Computed values

monoclinic Ga24TiGe5O48 (space group P2/m); r²SCANh; volume of the unit cell (Z = 1) 842.4 Å³
rhombohedral Li2ScMgSnSb (space group R3m); HSE06; unit-cell volume (hexagonal axes) 446.6 Å³; number of atoms in the cell 18
triclinic C10H18Br2N4Se2Sn (space group P-1); r²SCAN+D3(BJ); unit cell volume 421.8 Å³; number of formula units Z 1; volume per atom 11.40 Å³
rhombohedral lanthanum aluminate (space group R-3c); r²SCAN+D3(BJ)-ATM; volume of the unit cell (hexagonal axes) 324.9 Å³; number of formula units Z 6